Simulation summary

According to r2SCAN, Y₃In₄Ge in I4/mcm has an intraband plasma frequency of 2.67 eV, a √⟨v_F²⟩ of 3.78 ×10⁵ m/s, a resistivity–mean free path product (ρλ) of 30.0 ×10⁻¹⁶ Ω m², a minimum unscreened plasma frequency of 2.54 eV, a maximum plasma energy ħω_p of 2.73 eV and a resistivity–mean free path product along the best axis of 28.3 ×10⁻¹⁶ Ω m².

At the r2SCAN level, Hf₂WB₆ in P6/mmm shows an intraband plasma frequency of 6.28 eV, a √⟨v_F²⟩ of 7.46 ×10⁵ m/s, a resistivity–mean free path product (ρλ) of 9.77 ×10⁻¹⁶ Ω m², a minimum unscreened plasma frequency of 6.16 eV, a maximum plasma energy ħω_p of 6.34 eV and a resistivity–mean free path product along the best axis of 9.73 ×10⁻¹⁶ Ω m².